Calculated properties

| Compound | Space group | System | Theory | Result |
|---|---|---|---|---|
| monoclinic GaZnAgTe3(010) slab | #8 | 4.3 Å thick | r²SCAN | surface EA 3.30 eV |
| SrCu(SO4)2 | P-1 | - | r²SCAN | F_vib(50 K) 89 meV atom⁻¹; F_vib(100 K) 87 meV atom⁻¹; F_vib(200 K) 77 meV atom⁻¹; F_vib(298 K) 60 meV atom⁻¹; F_vib(600 K) -22 meV atom⁻¹; F_vib(1000 K) -183 meV atom⁻¹ |